{"compound": "F4 K2 O2 Pu1", "space_group": "C2/m", "method": "r²SCAN", "magnetic moment at the Pu site [μ_B]": 1.65, "magnetic moment at the O site [μ_B]": -0.10}
{"compound": "H1 I1 Np1 Te1", "space_group": "R3m", "method": "r2SCAN+rVV10", "magnetic moment at the Np site [μ_B]": 2.99, "magnetic moment at the Te site [μ_B]": -0.36, "magnetic moment at the I site [μ_B]": -0.05}
{"compound": "Ba4 Hg1 In1", "space_group": "P4/mmm", "method": "r²SCAN", "magnetic moment at the Hg site [μ_B]": -0.05, "magnetic moment at the In site [μ_B]": 0.09}
{"compound": "TiVMn2", "space_group": "Fm-3m", "method": "r²SCAN", "magnetic moment at the Ti site [μ_B]": -0.75, "magnetic moment at the V site [μ_B]": -1.65, "magnetic moment at the Mn site [μ_B]": 1.95}
{"compound": "K2MnVF6", "space_group": "Fm-3m", "method": "r2SCAN+U", "magnetic moment at the Mn site [μ_B]": 4.23, "magnetic moment at the V site [μ_B]": -2.24}
{"compound": "Ir1 Mn1 Ni1 V1", "space_group": "Pmmm", "method": "r²SCAN", "magnetic moment at the V site [μ_B]": -1.31, "magnetic moment at the Mn site [μ_B]": 3.34, "magnetic moment at the Ni site [μ_B]": 0.32, "magnetic moment at the Ir site [μ_B]": 0.22}
{"compound": "Fe4 Pd4 Rh1", "space_group": "I4/mmm", "method": "r²SCAN", "magnetic moment at the Fe site [μ_B]": 3.32, "magnetic moment at the Rh site [μ_B]": 0.97, "magnetic moment at the Pd site [μ_B]": 0.38}